ScCu$_2$ intermetallic (#139) | DFT (r2SCAN) | mean Bader basin volume (Sc): 10.7 Å³ | mean Bader basin volume (Cu): 16.9 Å³
zirconium iron silicide (Zr$_2$Fe$_3$Si) (#194) | DFT (r2SCAN) | mean Bader basin volume (Zr): 14.0 Å³ | mean Bader basin volume (Fe): 14.3 Å³ | mean Bader basin volume (Si): 17.0 Å³
Y$_3$NbFe$_8$ intermetallic (#160) | DFT (r2SCAN) | mean Bader basin volume (Y): 14.6 Å³ | mean Bader basin volume (Nb): 18.0 Å³ | mean Bader basin volume (Fe): 16.1 Å³
BaMg$_3$Pt intermetallic (#221) | DFT (r2SCAN) | mean Bader basin volume (Ba): 33.3 Å³ | mean Bader basin volume (Mg): 12.0 Å³ | mean Bader basin volume (Pt): 67.3 Å³